Computed values

Task: estimate the r2SCAN shifted to the HSE06 gap result for trigonal KMnNpO$_{6}$ (P312).
Answer: onset of direct absorption at 1 per μm 2.94 eV, calculated onset above band gap 0.04 eV, onset of direct absorption at 10 per μm 3.83 eV, direct absorption at 589 nm 0.00 per μm and efficiency of an ideal solar cell 0.5 μm thick by direct absorption 4.6 %

Task: estimate the r2SCAN shifted to the HSE06 gap result for monoclinic Y$_{3}$Si$_{3}$O$_{10}$F (P2$_{1}$/c).
Answer: onset of direct absorption at 1 per μm 7.41 eV, calculated onset above band gap 0.36 eV, onset of direct absorption at 10 per μm 7.90 eV, direct absorption at 589 nm 0.00 per μm and efficiency of an ideal solar cell 0.5 μm thick by direct absorption 0.0 %

Task: estimate the r2SCAN+U shifted to the HSE06 gap result for orthorhombic Sr$_{2}$YCu$_{2}$CoO$_{7}$ (Ima2).
Answer: onset of direct absorption at 1 per μm 2.98 eV, calculated onset above band gap 0.16 eV, onset of direct absorption at 10 per μm 3.38 eV, direct absorption at 589 nm 0.00 per μm and efficiency of an ideal solar cell 0.5 μm thick by direct absorption 4.3 %

Q: What does r2SCAN+U shifted to the HSE06 gap give for triclinic NiVF$_{6}$ (P-1)?
A: The onset of direct absorption at 1 per μm is 3.39 eV, the calculated onset above band gap is 0.10 eV, the onset of direct absorption at 10 per μm is 4.77 eV, the direct absorption at 589 nm is 0.00 per μm and the efficiency of an ideal solar cell 0.5 μm thick by direct absorption is 0.6 %.

Q: What does r2SCAN shifted to the HSE06 gap give for Ca3MoN4 (Pmn21)?
A: The onset of direct absorption at 1 per μm is 3.84 eV, the calculated onset above band gap is 0.12 eV, the onset of direct absorption at 10 per μm is 4.09 eV, the direct absorption at 589 nm is 0.00 per μm and the efficiency of an ideal solar cell 0.5 μm thick by direct absorption is 0.2 %.

Task: estimate the r2SCAN shifted to the HSE06 gap result for NaMg2AlS4 (I-42m).
Answer: onset of direct absorption at 1 per μm 4.63 eV, calculated onset above band gap 0.16 eV, onset of direct absorption at 10 per μm 5.25 eV, direct absorption at 589 nm 0.00 per μm and efficiency of an ideal solar cell 0.5 μm thick by direct absorption 0.0 %

Q: What does r2SCAN+rVV10 shifted to the HSE06 gap give for monoclinic KLiNpCl$_{5}$ (C2/c)?
A: The onset of direct absorption at 1 per μm is 3.89 eV, the calculated onset above band gap is 0.24 eV, the onset of direct absorption at 10 per μm is 5.23 eV, the direct absorption at 589 nm is 0.00 per μm and the efficiency of an ideal solar cell 0.5 μm thick by direct absorption is 0.2 %.

Task: estimate the r2SCAN+rVV10 shifted to the HSE06 gap result for C9H6CrO3 (P21/m).
Answer: onset of direct absorption at 1 per μm 4.24 eV, calculated onset above band gap 0.06 eV, onset of direct absorption at 10 per μm 4.30 eV, direct absorption at 589 nm 0.00 per μm and efficiency of an ideal solar cell 0.5 μm thick by direct absorption 0.0 %

Q: What does r2SCAN+rVV10 shifted to the HSE06 gap give for SrTmInBr6 (P-31c) (remark: 4f levels left out)?
A: The onset of direct absorption at 1 per μm is 4.15 eV, the calculated onset above band gap is 0.23 eV, the onset of direct absorption at 10 per μm is 4.37 eV, the direct absorption at 589 nm is 0.00 per μm and the efficiency of an ideal solar cell 0.5 μm thick by direct absorption is 0.0 %.

Task: estimate the r2SCAN shifted to the HSE06 gap+SOC result for Fr2NaGaF6 (R-3m).
Answer: onset of direct absorption at 1 per μm 7.74 eV, calculated onset above band gap 0.11 eV, onset of direct absorption at 10 per μm 8.61 eV, direct absorption at 589 nm 0.00 per μm and efficiency of an ideal solar cell 0.5 μm thick by direct absorption 0.0 %

Task: estimate the r2SCAN+rVV10 shifted to the HSE06 gap result for C19H17NO3 (P-1).
Answer: onset of direct absorption at 1 per μm 2.80 eV, calculated onset above band gap 0.02 eV, onset of direct absorption at 10 per μm 2.85 eV, direct absorption at 589 nm 0.00 per μm and efficiency of an ideal solar cell 0.5 μm thick by direct absorption 4.6 %

Q: What does r2SCAN shifted to the HSE06 gap give for tetragonal CsRbCdF$_{4}$ (I4mm)?
A: The onset of direct absorption at 1 per μm is 7.09 eV, the calculated onset above band gap is 1.08 eV, the onset of direct absorption at 10 per μm is 7.59 eV, the direct absorption at 589 nm is 0.00 per μm and the efficiency of an ideal solar cell 0.5 μm thick by direct absorption is 0.0 %.

Task: estimate the r2SCAN shifted to the HSE06 gap result for orthorhombic RbSeF$_{5}$ (Pnma).
Answer: onset of direct absorption at 1 per μm 6.41 eV, calculated onset above band gap 0.13 eV, onset of direct absorption at 10 per μm 6.87 eV, direct absorption at 589 nm 0.00 per μm and efficiency of an ideal solar cell 0.5 μm thick by direct absorption 0.0 %

Task: estimate the r2SCAN shifted to the HSE06 gap result for monoclinic Na$_{2}$PdO$_{3}$ (C2/m).
Answer: onset of direct absorption at 1 per μm 3.00 eV, calculated onset above band gap 0.25 eV, onset of direct absorption at 10 per μm 3.08 eV, direct absorption at 589 nm 0.00 per μm and efficiency of an ideal solar cell 0.5 μm thick by direct absorption 4.3 %

Q: What does r2SCAN shifted to the HSE06 gap give for beta-MgMoO4 (C2/m)?
A: The onset of direct absorption at 1 per μm is 5.36 eV, the calculated onset above band gap is 0.16 eV, the onset of direct absorption at 10 per μm is 5.50 eV, the direct absorption at 589 nm is 0.00 per μm and the efficiency of an ideal solar cell 0.5 μm thick by direct absorption is 0.0 %.

Task: estimate the r2SCAN+rVV10 shifted to the HSE06 gap result for BAsO3 (P-1).
Answer: onset of direct absorption at 1 per μm 5.79 eV, calculated onset above band gap 0.22 eV, onset of direct absorption at 10 per μm 5.83 eV, direct absorption at 589 nm 0.00 per μm and efficiency of an ideal solar cell 0.5 μm thick by direct absorption 0.0 %

Task: estimate the r2SCAN shifted to the HSE06 gap result for FrLi3S2 (C2/m).
Answer: onset of direct absorption at 1 per μm 3.84 eV, calculated onset above band gap 0.08 eV, onset of direct absorption at 10 per μm 4.55 eV, direct absorption at 589 nm 0.00 per μm and efficiency of an ideal solar cell 0.5 μm thick by direct absorption 0.2 %

Q: What does r2SCAN+rVV10 shifted to the HSE06 gap give for monoclinic Pb$_{2}$MgSnCl$_{8}$ (P2/m)?
A: The onset of direct absorption at 1 per μm is 4.06 eV, the calculated onset above band gap is 0.41 eV, the onset of direct absorption at 10 per μm is 4.13 eV, the direct absorption at 589 nm is 0.00 per μm and the efficiency of an ideal solar cell 0.5 μm thick by direct absorption is 0.0 %.

Task: estimate the r2SCAN+U shifted to the HSE06 gap result for CaNi2(AsO4)2 (R-3).
Answer: onset of direct absorption at 1 per μm 5.38 eV, calculated onset above band gap 0.60 eV, onset of direct absorption at 10 per μm 5.53 eV, direct absorption at 589 nm 0.00 per μm and efficiency of an ideal solar cell 0.5 μm thick by direct absorption 0.0 %

Task: estimate the r2SCAN shifted to the HSE06 gap result for triclinic CsAlAs$_{2}$O$_{7}$ (P-1).
Answer: onset of direct absorption at 1 per μm 5.96 eV, calculated onset above band gap 0.53 eV, onset of direct absorption at 10 per μm 6.62 eV, direct absorption at 589 nm 0.00 per μm and efficiency of an ideal solar cell 0.5 μm thick by direct absorption 0.0 %

Task: estimate the r2SCAN+rVV10 shifted to the HSE06 gap result for C12H36AgBiI12N4 (P-1).
Answer: onset of direct absorption at 1 per μm 2.92 eV, calculated onset above band gap 0.00 eV, onset of direct absorption at 10 per μm 3.16 eV, direct absorption at 589 nm 0.00 per μm and efficiency of an ideal solar cell 0.5 μm thick by direct absorption 5.5 %

Task: estimate the r2SCAN shifted to the HSE06 gap result for RbGdW2O8 (C2/c).
Answer: onset of direct absorption at 1 per μm 5.31 eV, calculated onset above band gap 0.11 eV, onset of direct absorption at 10 per μm 5.44 eV, direct absorption at 589 nm 0.00 per μm and efficiency of an ideal solar cell 0.5 μm thick by direct absorption 0.0 %

Task: estimate the r2SCAN+rVV10 shifted to the HSE06 gap result for Fr4PuO5 (I4).
Answer: onset of direct absorption at 1 per μm 3.28 eV, calculated onset above band gap 0.17 eV, onset of direct absorption at 10 per μm 4.22 eV, direct absorption at 589 nm 0.00 per μm and efficiency of an ideal solar cell 0.5 μm thick by direct absorption 0.5 %

Q: What does r2SCAN shifted to the HSE06 gap+SOC give for tetragonal Rb$_{4}$TlF$_{5}$ (I4)?
A: The onset of direct absorption at 1 per μm is 5.44 eV, the calculated onset above band gap is 0.03 eV, the onset of direct absorption at 10 per μm is 5.44 eV, the direct absorption at 589 nm is 0.00 per μm and the efficiency of an ideal solar cell 0.5 μm thick by direct absorption is 0.0 %.

Q: What does r2SCAN+rVV10 shifted to the HSE06 gap give for monoclinic C$_{12}$H$_{10}$Cl$_{3}$P (C2/c)?
A: The onset of direct absorption at 1 per μm is 4.60 eV, the calculated onset above band gap is 0.07 eV, the onset of direct absorption at 10 per μm is 4.64 eV, the direct absorption at 589 nm is 0.00 per μm and the efficiency of an ideal solar cell 0.5 μm thick by direct absorption is 0.0 %.

Task: estimate the r2SCAN shifted to the HSE06 gap result for Rb2Li2ThO4 (C2/m).
Answer: onset of direct absorption at 1 per μm 5.70 eV, calculated onset above band gap 0.58 eV, onset of direct absorption at 10 per μm 6.35 eV, direct absorption at 589 nm 0.00 per μm and efficiency of an ideal solar cell 0.5 μm thick by direct absorption 0.0 %

Q: What does r2SCAN+rVV10 shifted to the HSE06 gap give for CsH3PO3F (P21/c)?
A: The onset of direct absorption at 1 per μm is 8.66 eV, the calculated onset above band gap is 0.16 eV, the onset of direct absorption at 10 per μm is 8.83 eV, the direct absorption at 589 nm is 0.00 per μm and the efficiency of an ideal solar cell 0.5 μm thick by direct absorption is 0.0 %.

Task: estimate the r2SCAN shifted to the HSE06 gap result for monoclinic ErPtF$_{7}$ (P2$_{1}$/c) (remark: 4f levels left out).
Answer: onset of direct absorption at 1 per μm 4.79 eV, calculated onset above band gap 0.19 eV, onset of direct absorption at 10 per μm 5.11 eV, direct absorption at 589 nm 0.00 per μm and efficiency of an ideal solar cell 0.5 μm thick by direct absorption 0.0 %

Q: What does r2SCAN shifted to the HSE06 gap give for LiBr·H2O (Cmcm)?
A: The onset of direct absorption at 1 per μm is 5.86 eV, the calculated onset above band gap is 0.13 eV, the onset of direct absorption at 10 per μm is 6.52 eV, the direct absorption at 589 nm is 0.00 per μm and the efficiency of an ideal solar cell 0.5 μm thick by direct absorption is 0.0 %.

Q: What does r2SCAN+rVV10 shifted to the HSE06 gap give for triclinic C$_{9}$H$_{12}$O$_{5}$ (P-1)?
A: The onset of direct absorption at 1 per μm is 6.30 eV, the calculated onset above band gap is 0.10 eV, the onset of direct absorption at 10 per μm is 7.11 eV, the direct absorption at 589 nm is 0.00 per μm and the efficiency of an ideal solar cell 0.5 μm thick by direct absorption is 0.0 %.

Q: What does r2SCAN+rVV10 shifted to the HSE06 gap give for monoclinic Gd(C$_{2}$O$_{4}$)Cl·3H$_{2}$O (P2$_{1}$/c)?
A: The onset of direct absorption at 1 per μm is 5.20 eV, the calculated onset above band gap is 0.15 eV, the onset of direct absorption at 10 per μm is 5.96 eV, the direct absorption at 589 nm is 0.00 per μm and the efficiency of an ideal solar cell 0.5 μm thick by direct absorption is 0.0 %.

Task: estimate the r2SCAN+rVV10 shifted to the HSE06 gap result for triclinic C$_{24}$H$_{30}$Cl$_{4}$N$_{4}$O$_{2}$ (P-1).
Answer: onset of direct absorption at 1 per μm 3.63 eV, calculated onset above band gap 0.02 eV, onset of direct absorption at 10 per μm 4.15 eV, direct absorption at 589 nm 0.00 per μm and efficiency of an ideal solar cell 0.5 μm thick by direct absorption 0.6 %